{"compound": "HfZr3Au2", "space_group": "P4mm, No. 99", "method": "BEEF-vdW", "cell volume V [Å³]": 128.0, "number of formula units Z": 1, "volume per atom [Å³]": 21.33}
{"compound": "Ga2AlSb2As", "space_group": "C2221, No. 20", "method": "DFT (r2SCAN)", "cell volume V (Z = 4) [Å³]": 643.0, "volume per atom [Å³]": 26.79}
{"compound": "CeMnGe", "space_group": "P4/nmm", "method": "PET-OMat-S (machine-learned potential)", "conventional cell volume [Å³]": 116.9, "number of atoms in the cell": 6}
{"compound": "TaNbO4", "space_group": "Cmmm", "method": "DFT-PBE", "unit cell volume [Å³]": 144.1, "number of formula units Z": 2}